Calculated properties

crystal & symmetry & case & functional & result \\
\hline
V$_{3}$PbC & Cmcm & - & r2SCAN meta-GGA & density of states within about 0.2 eV of the Fermi level 0.608 states/eV per atom \\
BaMgAg & I4/mmm & (100) surface, 4.7 Å film & r²SCAN+SOC & work function 2.50 eV \\